Mg5InGa in P4/mmm, tetragonal by r²SCAN -> avg. Bader vol. (Mg) 11.9 Å^3, avg. Bader vol. (In) 48.6 Å^3, avg. Bader vol. (Ga) 48.8 Å^3